{"formula": "tetragonal HfGeO₄ (hafnium germanate)", "sg": "No. 88", "xc": "PBEsol", "unit-cell volume [Å³]": 244.8, "number of atoms in the cell": 24}
{"formula": "Mg4La3", "sg": "I4/mmm", "xc": "MACE-MPA-0 (machine-learned potential)", "conventional cell volume (Z = 2) [Å³]": 417.0, "volume per atom [Å³]": 29.79}
{"formula": "trigonal CN₄Zr₂", "sg": "No. 164", "xc": "LDA", "volume of the conventional unit cell [Å³]": 83.65, "number of formula units Z": 1, "volume per atom [Å³]": 11.95}
{"formula": "orthorhombic Br₄CsF₄Rb₃", "sg": "No. 38", "xc": "PBEsol", "cell volume [Å³]": 654.5, "number of formula units Z": 2, "volume per atom [Å³]": 27.27}
{"formula": "Yb3SiO", "sg": "Pnma", "xc": "r2SCAN+rVV10", "cell volume (Z = 4) [Å³]": 394.2}
{"formula": "tetragonal AuPd₃", "sg": "No. 139", "xc": "PBEsol", "volume of the unit cell [Å³]": 121.1, "number of atoms in the cell": 8, "volume per atom [Å³]": 15.13}
{"formula": "monoclinic Co₂Fe₃Mn₂", "sg": "No. 12", "xc": "MACE-MPA-0 (machine-learned potential)", "cell volume V [Å³]": 159.6, "number of formula units Z": 2}
{"formula": "orthorhombic BeOs₂", "sg": "No. 62", "xc": "r²SCAN", "cell volume (12 atoms) [Å³]": 145.1, "volume per atom [Å³]": 12.09}
{"formula": "orthorhombic Ag₂MnSe₄Si", "sg": "No. 31", "xc": "HSE06", "unit cell volume (Z = 2) [Å³]": 403.7}
{"formula": "wurtz-stannite Cu₂HgS₄Si", "xc": "LDA", "unit cell volume [Å³]": 294.2, "number of formula units Z": 2, "volume per atom [Å³]": 18.39}
{"formula": "LuGaN2", "sg": "R-3m", "xc": "optB88-vdW", "volume of the conventional unit cell (hexagonal axes) [Å³]": 140.3, "number of formula units Z": 3}
{"formula": "TiGe", "sg": "Pnma", "xc": "r²SCAN", "unit cell volume (Z = 4) [Å³]": 127.5}